FePd3Cu in No. 63, (100) slab, film thickness 3.9 Å / LDA+SOC (remark: doubtful: it includes the strain energy of another functional's geometry) / γ_surf: 2.14 J/m^2
GaTi2TaO8 in No. 13, (11-1) slab / r²SCAN / γ_surf: 1.16 J/m^2
PrMnGe in No. 129, (100) slab, film thickness 4.0 Å / GGA-PBEsol / γ_surf: 1.48 J/m^2
ErMn2 in No. 194, (10-10) slab, terminated by Er2Mn over Mn / r²SCAN / γ_surf: 1.35 J/m^2